Al3GaSb4 (space group P-43m), magnesium substitutional on gallium
functional: DD-RSH-CAM
acceptor ionization energy (0/-): 0.04 eV
Ec − ε(0/-): 1.19 eV

cubic boron nitride, interstitial hydrogen
functional: HSE
ε(+/-) − Ev: 3.95 eV
Ec − ε(+/-): 1.84 eV

wakefieldite (yttrium orthovanadate), magnesium substitutional on yttrium
functional: DD-RSH-CAM
ε(+/-) − Ev: 2.16 eV
Ec − ε(+/-): 4.15 eV

TiAl2MgO6 (space group R3), aluminum antisite on the titanium site
functional: HSE
acceptor ionization energy (0/-): 0.79 eV
Ec − ε(0/-): 4.45 eV

NaBS2O8 (space group P2/c), fluorine substitutional on oxygen, 4g (0.16, 0.15, 0.99)
functional: HSE
ε(+/-) − Ev: 4.00 eV
Ec − ε(+/-): 4.24 eV

SrSnP2O8 (space group C2/c), interstitial hydrogen
functional: r²SCAN with HSE06 band edges
ε(+/-) − Ev: 4.21 eV
Ec − ε(+/-): 1.62 eV

cubic yttria, pair made of a germanium substitutional on yttrium and an aluminum substitutional on yttrium
functional: r²SCAN
ε(2+/+) − Ev: 0.24 eV
ε(+/-) − Ev: 2.85 eV

CuCaSb (space group P6_3/mmc), calcium vacancy
functional: HSE
acceptor ionization energy (0/-): 0.00 eV
Ec − ε(0/-): 0.29 eV
ε(-/2-) − Ev: 0.02 eV
Ec − ε(-/2-): 0.27 eV

zinc blende GeSi, iridium substitutional on germanium
functional: r²SCAN with HSE06 band edges
ε(+/0) − Ev: 0.27 eV
donor ionization energy (+/0): 0.83 eV

2H-molybdenum disulphide (space group P6_3/mmc), pair made of a selenium substitutional on sulfur and a carbon substitutional on sulfur
functional: HSE
remark: C_S–Se_S(-1) has its parts in two layers
acceptor ionization energy (0/-): 0.73 eV
Ec − ε(0/-): 0.70 eV

monoclinic hafnia, pair made of an yttrium substitutional on hafnium and a sulfur substitutional on oxygen
functional: HSE
remark: a level of S_O–Y_Hf may be missing
ε(3+/+) − Ev: 1.68 eV
Ec − ε(3+/+): 4.00 eV
ε(+/-) − Ev: 2.29 eV
Ec − ε(+/-): 3.40 eV

C17H15N3O4S (space group P-1), hydrogen vacancy, crystallographic site 2i, (x, y, z) = (0.18, 0.68, 0.92)
functional: HSE
ε(+/0) − Ev: 0.23 eV
donor ionization energy (+/0): 2.70 eV

BaSe2 (barium diselenide) (space group C2/c), barium vacancy
functional: r²SCAN+rVV10 with HSE06 band edges
remark: further charges may be stable
ε(-/2-) − Ev: 0.96 eV
Ec − ε(-/2-): 0.68 eV

AlAuTe2 (space group Ibam), fluorine substitutional on tellurium
functional: r²SCAN+rVV10 with HSE06 band edges
ε(+/-) − Ev: 0.80 eV
Ec − ε(+/-): 0.60 eV

alpha′-gallium(III) sulfide (space group Cc), magnesium substitutional on gallium, 4a site at (0, 0.07, 0)
functional: r²SCAN with HSE06 band edges
remark: further charges may be stable
acceptor ionization energy (0/-): 0.86 eV
Ec − ε(0/-): 2.08 eV

NaKTe (space group Pnma), sodium self-interstitial
functional: HSE
ε(+/0) − Ev: 2.84 eV
donor ionization energy (+/0): 0.06 eV